DFT results

Q: What does DFT (PBEsol) give for Mn2YB2 (I4/mmm)?
A: The volume of the conventional unit cell (Z = 2) is 115.1 Å³ and the volume per atom is 11.51 Å³.

Task: estimate the DFT (PBE) result for AlInGa6Sb8 (F-43m).
Answer: cell volume V 1974 Å³ and number of atoms in the cell 64

Q: What does optB88-vdW give for InSnBi2 (P-4m2)?
A: The cell volume (4 atoms) is 126.7 Å³.

Q: What does r2SCAN meta-GGA give for Na2EuGe6O14 (C2)?
A: The cell volume V is 575.9 Å³ and the number of formula units Z is 2.

Q: What does r2SCAN meta-GGA give for VCo3Se4 (R3m)?
A: The unit cell volume (hexagonal axes, Z = 3) is 500.6 Å³.

Task: estimate the r2SCAN meta-GGA result for Ir2Y2O7 (Fd-3m).
Answer: unit cell volume 1050 Å³ and number of formula units Z 8

Q: What does r2SCAN meta-GGA give for Bi2NiCoCe (P4/nmm) (remark: doubtful)?
A: The volume of the unit cell is 214.8 Å³ and the number of formula units Z is 2.

Q: What does r2SCAN meta-GGA give for NbAgSrO4 (C2/c)?
A: The unit cell volume (28 atoms) is 449.7 Å³.